Ca2Pd4AgGa3 (#115)
functional: r2SCAN meta-GGA
remark: metallic, and in good metals electrons carry most of the heat
bulk over shear modulus: 4.29
longitudinal sound speed: 4.14 km/s
transverse sound speed: 1.75 km/s
mean sound speed: 1.98 km/s
Debye temperature: 221 K
minimum lattice thermal conductivity: 0.60 W/(m K)